With r2SCAN+rVV10, we obtain for HfZrSn2O6 (space group P21/c) a unit cell volume of 1101 Å³, a number of atoms in the cell of 80 and a volume per atom of 13.76 Å³.

Calculations on MgCdZn2 (space group I-4m2) with PET-OMat-S (machine-learned potential) yield a unit cell volume of 148.0 Å³ and a number of atoms in the cell of 8.

With PET-OMat-S (machine-learned potential), we obtain for cubic TiS2 (space group Fm-3m) a unit cell volume of 212.5 Å³ and a number of atoms in the cell of 12.

With GGA-PBEsol, we obtain for orthorhombic TaNi2Au (space group Fmmm) a unit cell volume of 216.8 Å³ and a number of atoms in the cell of 16.

With MACE-MPA-0 (machine-learned potential), we obtain for Sc2ZrZn3 (space group P4/mmm) a unit-cell volume (6 atoms) of 111.2 Å³ and a volume per atom of 18.53 Å³.

Calculations on orthorhombic ZnIn2Se4 (space group Ama2) with GGA-PBEsol yield a cell volume (Z = 4) of 739.4 Å³ and a volume per atom of 26.41 Å³.

Calculations on tetragonal ordered Mg0.2Zn0.8S (space group I-4) with r²SCAN yield a unit cell volume (20 atoms) of 403.4 Å³ and a volume per atom of 20.17 Å³.

Calculations on NaU3O8 (space group P-62m) with r2SCAN+U yield a conventional cell volume (Z = 1) of 173.9 Å³ and a volume per atom of 14.49 Å³.

With BEEF-vdW, we obtain for orthorhombic Ca2Hf3ZrIr4 (space group C222) a unit cell volume of 450.9 Å³, a number of formula units Z of 2 and a volume per atom of 22.55 Å³.

Calculations on rhombohedral LiCuO2 (space group R-3m) with HSE yield a volume of the unit cell (hexagonal axes, 12 atoms) of 102.0 Å³.

With r²SCAN, we obtain for cubic ScRhCuAl (space group F-43m) a volume of the unit cell (Z = 4) of 237.8 Å³ and a volume per atom of 14.86 Å³.

Calculations on triclinic HfV3O6 (space group P1) with r2SCAN+U yield a unit cell volume of 108.9 Å³ and a number of atoms in the cell of 10.

With PET-OMAD-S (machine-learned potential), we obtain for rhombohedral SrCaO2 (space group R-3m) a volume of the unit cell (hexagonal axes) of 181.6 Å³, a number of formula units Z of 3 and a volume per atom of 15.13 Å³.

With PET-MAD-S 1.6 (machine-learned potential), we obtain for TaVN2 (space group Pmn21) a unit cell volume (Z = 2) of 94.00 Å³.

With GGA-PBEsol, we obtain for orthorhombic Ga3AlAs4 (space group Pmm2) a cell volume V of 182.0 Å³ and a number of formula units Z of 1.

With r²SCAN, we obtain for trigonal CsKSn2As2 (space group P3m1) a unit cell volume of 203.5 Å³, a number of formula units Z of 1 and a volume per atom of 33.92 Å³.

Calculations on monoclinic Au2Al2SSe3 (space group C2) with GGA-PBEsol yield a cell volume (16 atoms) of 358.3 Å³.

With SCAN+rVV10, we obtain for orthorhombic Rb2Li2ZnCdSe4 (space group C222) a volume of the conventional unit cell of 500.9 Å³, a number of atoms in the cell of 20 and a volume per atom of 25.04 Å³.

With WC, we obtain for trigonal Ca3SiSe (space group P3m1) a cell volume of 138.9 Å³, a number of atoms in the cell of 5 and a volume per atom of 27.78 Å³.

Calculations on trigonal Na2SrSe2 (space group P-3m1) with MACE-MPA-0+D3(BJ) (machine-learned potential) yield a unit cell volume of 134.9 Å³ and a number of formula units Z of 1.

Calculations on α-PbF2 with HSE yield a volume of the conventional unit cell (12 atoms) of 199.3 Å³.

With BLYP, we obtain for trigonal CdZnS2 (space group P3m1) a conventional cell volume of 95.92 Å³ and a number of formula units Z of 1.

Calculations on CsZnBiBr6 (space group P-31c) with HSE yield a volume of the conventional unit cell (Z = 2) of 727.8 Å³.

With r2SCAN+rVV10, we obtain for orthorhombic Na2LiI3 (space group Immm) a cell volume V (Z = 2) of 368.4 Å³.